DFT results

| Formula | Symmetry | Method | Result |
|---|---|---|---|
| triclinic VSn2InCl8 | No. 2 | r2SCAN+U+rVV10 | electron mass (along b) 2.7 m_e; electron mass (at 3° from c) 9.3 m_e |
| monoclinic C15H18O3 | No. 5 | r2SCAN+rVV10 | electron mass (along b) 1.9 m_e; electron mass (along a) 3.4 m_e |